DFT results

NiCu6Au12 (#148) by DFT-r2SCAN → main component V_zz of the EFG tensor at Cu 0.58 ×10²¹ V/m², asymmetry parameter of the electric field gradient at Cu 0.81, Cu quadrupolar coupling constant C_Q (absolute value) 3.10 MHz, Cu NQR frequency ν_NQR (highest line) 1.71 MHz
LiWCl6 (#1) by r2SCAN+U+rVV10 → W 5d orbital occupancy per atom 4.1, Cl 3p orbital occupancy per atom 5.4, band center ε_3p − E_VBM of occupied Cl states -2.69 eV